First-principles data

[r2SCAN meta-GGA] amorphous Co36Fe36Nb4Si4.8B19.2 alloy (at.%) (remark: a learned potential made the glass; this method failed its lab check): lattice thermal conductivity κL at 300 K = 0.90 W m⁻¹ K⁻¹